DFT results

formula; space group; method; formation energy from the elements [eV/atom]
Ba2Ni(BO3)2; R-3m, #166; r²SCAN+U; -2.72